Computed values

formula, symmetry, method, result
monoclinic W₃Te₂Se₄, "C2/m, #12", r2SCAN+rVV10, conventional cell volume (Z = 4) 838.4 Å³
Ta3NbS8, P-3m1, r2SCAN+D3(BJ), conventional cell volume 232.8 Å³; number of formula units Z 1
trigonal HgZnTe₂, "P3m1, #156", DFT (PBE), conventional cell volume 133.9 Å³; number of formula units Z 1
cubic mercury(II) telluride, "F4̄3m, #216", Stillinger-Weber (force field), conventional cell volume (Z = 4) 269.6 Å³; volume per atom 33.70 Å³